Calculated properties

crystal; symmetry; system; functional; result
TaWMoN3; P3m1; -; PBEsol; "lowest optical-branch frequency at the BZ center (negative for an imaginary mode) 109.4 cm⁻¹; 300 K lattice-scattering resistivity in the basal plane 49.26 micro-ohm cm; phonon-limited resistivity along the c axis at 300 K 60.93 micro-ohm cm; EPC constant λ 1.490; conduction-electron mean free path at 300 K 1.824 nm"
SnSi2; I-4m2; -; PBEsol; "lowest optical-branch frequency at the BZ center (negative for an imaginary mode) 62.30 cm⁻¹; average κ_L at 300 K 31.51 W/(m·K); basal-plane (⊥ c) lattice thermal conductivity at T = 300 K 38.51 W/(m·K); average κ_L at 300 K (isotopically pure) 34.47 W/(m·K)"
carbon; Fd-3m; uniaxial strain ε = -0.8% along [001]; GFN1-xTB (tight binding); lowest optical-branch frequency at the BZ center (negative for an imaginary mode) 1325 cm⁻¹
Al2BP3; P3m1; -; PBEsol; "lowest optical-branch frequency at the BZ center (negative for an imaginary mode) 88.61 cm⁻¹; average κ_L at 300 K 29.62 W/(m·K); basal-plane (⊥ c) lattice thermal conductivity at T = 300 K 29.60 W/(m·K); phonon thermal conductivity along the c-axis at 300 K 29.66 W/(m·K); average κ_L at 300 K (isotopically pure) 29.75 W/(m·K)"
InAl2PAs2; P3m1; -1.5% uniaxial strain along [1-100]; PBEsol; "lowest optical-branch frequency at the BZ center (negative for an imaginary mode) 46.53 cm⁻¹; average κ_L at 300 K 16.73 W/(m·K); basal-plane (⊥ c) lattice thermal conductivity at T = 300 K 19.94 W/(m·K); phonon thermal conductivity along the c-axis at 300 K 10.30 W/(m·K); average κ_L at 300 K (isotopically pure) 16.74 W/(m·K)"
AlB2-type MgB2; P6/mmm; -1.6% biaxial strain in the (11-20) plane; PET-OMat-S (machine-learned potential); lowest optical-branch frequency at the BZ center (negative for an imaginary mode) 334.8 cm⁻¹
cubic BaSnO3; Pm-3m; -1.2% biaxial strain in the (110) plane; PET-OMAD-S (machine-learned potential); lowest optical-branch frequency at the BZ center (negative for an imaginary mode) 116.7 cm⁻¹
AlNbRu2; P4/mmm; -; PBEsol; "lowest optical-branch frequency at the BZ center (negative for an imaginary mode) 156.9 cm⁻¹; 300 K lattice-scattering resistivity in the basal plane 10.46 micro-ohm cm; phonon-limited resistivity along the c axis at 300 K 29.52 micro-ohm cm; EPC constant λ 0.276; conduction-electron mean free path at 300 K 22.85 nm"